First-principles data

Formula & Symmetry & Theory & Result \\
\hline
ZnAl2GeN4 & I-42m & hybrid DFT (HSE06) & volume of the unit cell 173.6 Å³; number of atoms in the cell 16; volume per atom 10.85 Å³ \\
rock-salt InN & Fm-3m & DFT-PBE & volume of the unit cell (8 atoms) 104.4 Å³ \\
Ca$_{8}$PbBi$_{5}$ & I$\bar{4}$, no. 82 & r²SCAN+rVV10 & volume of the unit cell 891.2 Å³; number of formula units Z 2; volume per atom 31.83 Å³ \\
TiTe2 & Fd-3m & BLYP & volume of the unit cell (48 atoms) 1518 Å³; volume per atom 31.62 Å³ \\